Simulation summary

lithium palladium hydride LiPd₃H₄ (space group Cccm) by r²SCAN -> total spin moment per formula unit 0.00 μB
strontium yttrium silver sulfide Sr₂YAg₅S₆ (space group C2/m) by r²SCAN -> total spin moment per formula unit 0.00 μB
platinum mercury silicide Pt₄Hg₂Si (space group P4/mmm) by r²SCAN -> total spin moment per formula unit 0.00 μB
Ta2Nb5Mo4 (space group C2/m) by r²SCAN -> total spin moment per formula unit 0.00 μB
sodium chromium niobium oxide Na₅Cr₂Nb₃O₁₀ (space group P-6m2) by r²SCAN -> total spin moment per formula unit 0.00 μB
magnesium tin arsenide MgSn₂As₂ (space group R-3m) by r²SCAN -> total spin moment per formula unit 0.00 μB
Mn-Ru-Sn compound Mn₂RuSn (space group Pmmn) by r²SCAN -> total spin moment per formula unit 0.00 μB
Ba4FeTaO8 (space group Cmmm) by r²SCAN+U -> total spin moment per formula unit 0.00 μB